monoclinic indium orthotantalate, small hole polaron
functional: r2SCAN
self-trapping energy E_ST: 0.60 eV
energy level above the valence band maximum: 1.86 eV
lattice distortion energy: 1.26 eV
migration barrier: 0.21 eV

β-BaHf(PO₄)₂, small hole polaron
functional: r2SCAN
remark: The perfect crystal gains by a distortion that a defect or a carrier set off in another calculation, so it is probably unstable at 0 K, and these numbers are for the undistorted form
self-trapping energy E_ST: 1.18 eV
energy level above the valence band maximum: 2.83 eV
lattice distortion energy: 1.60 eV
migration barrier: 0.11 eV

Sr₂CaP₂ in Ibam, No. 72, small hole polaron
functional: r²SCAN+rVV10
remark: no self-trapped carrier was found
self-trapping energy E_ST: 0.00 eV

dilead trioxide in P2₁/c, No. 14, excess electron self-trapped as a small polaron
functional: r2SCAN
self-trapping energy E_ST: 0.02 eV
trap level below the conduction band edge: 0.77 eV
lattice distortion energy: 0.75 eV

Cu₄SnP₁₀ in R3m, No. 160, small hole polaron
functional: r2SCAN
remark: no self-trapped carrier was found
self-trapping energy E_ST: 0.00 eV

Ga₄Sb₃As in P4̄3m, No. 215, excess electron self-trapped as a small polaron
functional: r²SCAN+rVV10
remark: no self-trapped carrier was found
self-trapping energy E_ST: 0.00 eV

Na₄HgP₂ in R3̄m, No. 166, excess electron self-trapped as a small polaron
functional: r²SCAN+rVV10
remark: no self-trapped carrier was found
self-trapping energy E_ST: 0.00 eV

alpha-GeTe in R3m, self-trapped hole
functional: r²SCAN+rVV10
remark: no self-trapped carrier was found
self-trapping energy E_ST: 0.00 eV

Zr₂Pt₂GaSb in I4̄2d, No. 122, small hole polaron
functional: r2SCAN
remark: no self-trapped carrier was found
self-trapping energy E_ST: 0.00 eV

Ga₃AlP₄ in P4̄3m, No. 215, small hole polaron
functional: r2SCAN
remark: no self-trapped carrier was found
self-trapping energy E_ST: 0.00 eV

Sr₃Ge₂B₆O₁₆ in P1̄, No. 2, excess electron self-trapped as a small polaron
functional: r2SCAN
self-trapping energy E_ST: 1.33 eV
trap level below the conduction band edge: 3.70 eV
lattice distortion energy: 2.37 eV
migration barrier: 0.99 eV

Ba₂In₅P₅ in Pnma, No. 62, excess electron self-trapped as a small polaron
functional: r²SCAN+rVV10
remark: no self-trapped carrier was found
self-trapping energy E_ST: 0.00 eV

BeSiAsP in I2₁2₁2₁, No. 24, small hole polaron
functional: r2SCAN
remark: no self-trapped carrier was found
self-trapping energy E_ST: 0.00 eV

CsAgHfTe3 in P21/m, self-trapped electron
functional: r²SCAN+rVV10
remark: no self-trapped carrier was found
self-trapping energy E_ST: 0.00 eV